Within r2SCAN, C2Er2Lu [P6_3/mmc] is found to have a unit cell volume (Z = 2) of 201.2 Å³.

Within MACE-MPA-0 (machine-learned potential), BaO3Sr3 [Imm2] is found to have a unit cell volume (Z = 4) of 811.1 Å³.

Within r²SCAN+D3(BJ), Ga2Te5 (digallium pentatelluride) [C2/m] is found to have a unit cell volume of 449.3 Å³ and a number of formula units Z of 2.

In6Pt [P4/mmm] was studied in SevenNet-0 (machine-learned potential), where its unit cell volume equals 180.1 Å³ and its number of formula units Z equals 1.

Within PET-OMat-S (machine-learned potential), GeSi3TaTi3 [Pm] is found to have a unit cell volume (Z = 1) of 122.9 Å³.

KLaO6Sn2 [P4/mmm] was studied in MACE-MPA-0 (machine-learned potential), where its unit cell volume equals 138.2 Å³ and its number of formula units Z equals 1.

Mg2ZnHg4Te7 [R3m] was studied in PBEsol, where its unit cell volume (hexagonal axes, 42 atoms) equals 1399 Å³ and its volume per atom equals 33.31 Å³.

Within r²SCAN+SOC, Zr4RhGe [I422] is found to have a unit cell volume (12 atoms) of 237.7 Å³ and a volume per atom of 19.81 Å³.

Within SCAN+rVV10, NbOSc3 [Pm-3m] is found to have a unit cell volume of 86.03 Å³ and a number of atoms in the cell of 5.

HfO6SnZn2 [R3] was studied in r2SCAN, where its unit cell volume (hexagonal axes) equals 344.2 Å³, its number of formula units Z equals 3 and its volume per atom equals 11.47 Å³.

NiPt6Zr [C2/m] was studied in r2SCAN, where its unit cell volume equals 246.7 Å³, its number of atoms in the cell equals 16 and its volume per atom equals 15.42 Å³.

Within LDA+SOC, FrN2Nb [Fd-3m] is found to have a unit cell volume (32 atoms) of 685.9 Å³ and a volume per atom of 21.44 Å³.

Sc2Y [I4/mmm] was studied in SCAN+rVV10, where its unit cell volume equals 163.7 Å³, its number of formula units Z equals 2 and its volume per atom equals 27.28 Å³.

Within HSE06, Pb3HgSe2Te2 [P3m1] is found to have a unit cell volume of 321.9 Å³ and a number of formula units Z of 1.

NbRh3 [Pm-3m] was studied in r²SCANh, where its unit cell volume (4 atoms) equals 57.20 Å³.

Within rev-vdW-DF2, Na2Bi2O2SSe [P4mm] is found to have a unit cell volume (8 atoms) of 154.0 Å³.

Ag2LiNaO2 [C2/c] was studied in MACE-MPA-0 (machine-learned potential), where its unit cell volume (24 atoms) equals 355.5 Å³ and its volume per atom equals 14.81 Å³.

OS5Sn4 [Cm] was studied in rVV10, where its unit cell volume (20 atoms) equals 498.9 Å³ and its volume per atom equals 24.94 Å³.

Within r2SCAN, Ag2CaGe [Fm-3m] is found to have a unit cell volume of 316.8 Å³ and a number of formula units Z of 4.

Li4AuInGe2 [R-3m] was studied in PBE, where its unit cell volume (hexagonal axes, 24 atoms) equals 390.3 Å³.

Y2Sc3N5 [C2/m] was studied in PET-OMAD-S (machine-learned potential), where its unit cell volume (Z = 2) equals 248.7 Å³ and its volume per atom equals 12.44 Å³.

Within vdW-DF, Ga2Se6Sr3 [I4/mmm] is found to have a unit cell volume (Z = 2) of 663.0 Å³ and a volume per atom of 30.14 Å³.

Ru2PtCuAl2 [Cmmm] was studied in MACE-MPA-0 (machine-learned potential), where its unit cell volume equals 162.4 Å³ and its number of formula units Z equals 2.

Within r2SCAN, MnFeNiGa [F-43m] is found to have a unit cell volume (16 atoms) of 187.3 Å³.